monoclinic gallium sesquioxide, substitutional Fe on the Ga site adjacent to substitutional Zr on the Ga site by HSE06 → Eb (isolated defects minus complex) for Fe(Ga)^× + Zr(Ga)^• ⇌ (Fe(Ga)–Zr(Ga))^• 0.05 eV, Eb (isolated defects minus complex) for Fe(Ga)′ + Zr(Ga)^• ⇌ (Fe(Ga)–Zr(Ga))^× 0.64 eV